Task: estimate the HSE06 result for Na2Al2Si3O10·3H2O (Cc).
Answer: calculated Eg (direct) 6.43 eV and calculated Eg (with SOC) 6.43 eV

Task: estimate the PET-MAD-S 1.6 (machine-learned potential) result for Al2 Hf1 Zn1 (Cmmm, #65).
Answer: mean atomic volume 16.3 Å³/atom

Task: estimate the a photodiode's simulation (drift-diffusion, with HSE06's gap and carriers and r2SCAN+rVV10's spectrum) result for I-Cu2WSe4.
Answer: bandwidth-efficiency product 0.00 GHz

Task: estimate the AM05 result for L12 FeNi3 (Pm-3m, #221).
Answer: C33 318 GPa, C44 154 GPa and C66 154 GPa
Experimentally, it has a C44 of 124 GPa (298 K).

Q: What does r2SCAN give for SrRhIr2Ga4 (R-3m)?
A: The elastic stiffness constant C11 is 237 GPa, the elastic stiffness constant C12 is 99.4 GPa, the elastic stiffness constant C13 is 53.8 GPa, the elastic stiffness constant C33 is 131 GPa, the elastic stiffness constant C44 is 51.3 GPa and the elastic stiffness constant C14 is -24.0 GPa.

Task: estimate the HSE06 result for Cs1 F5 K3 Rb1 (Cm, #8).
Answer: bulk modulus K 27 GPa

Task: estimate the HSE06 result for K2(CO2)(C2O4) (C2/c).
Answer: calculated Eg (direct) 5.46 eV, crystallographic density Dx 1.70 g/cc and energy above the lowest-energy combination of other phases 66 meV per atom

Q: What does r2SCAN give for As1 Pd5 Ta1 (P4/mmm, #123)?
A: The bulk modulus K is 175 GPa.

Q: What does r2SCAN+rVV10 give for a-(TiO2)0.75(Ta2O5)0.131(Nb2O5)0.119 (remark: a learned potential made the glass; this method failed its lab check; its conductivities tend to be low)?
A: The Allen–Feldman κ at 100 K is 0.453 W/m-K, the Allen–Feldman κ at 150 K is 0.649 W/m-K, the Allen–Feldman κ at 200 K is 0.790 W/m-K, the Allen–Feldman κ at 250 K is 0.893 W/m-K, the Allen–Feldman κ at 400 K is 1.07 W/m-K and the Allen–Feldman κ at 500 K is 1.12 W/m-K.

Q: What does HSE06 give for the complex formed by an O-site vacancy and a N antisite on the O site in sinoite (Si2N2O)?
A: The magnetic moment (q = +2) is 1 Bohr magnetons, the magnetic moment (q = +1) is 0 Bohr magnetons, the magnetic moment (q = 0) is 1 Bohr magnetons, the magnetic moment (q = -1) is 0 Bohr magnetons and the magnetic moment (q = -2) is 1 Bohr magnetons.

Task: estimate the r2SCAN result for Mo1 Zr3 (P4/mmm, #123).
Answer: Zr 4d PDOS at EF (states/eV/Zr atom) 1.12 and Mo 4d PDOS at EF (states/eV/Mo atom) 1.58

Task: estimate the HSE06 result for MnSeS (R3m).
Answer: clamped-ion dielectric permittivity ε(∞) 15.7, RI 3.97, birefringence 1.900, reflectance in the transparent region below the gap 0.357 and αe 11.9 Å³ per formula unit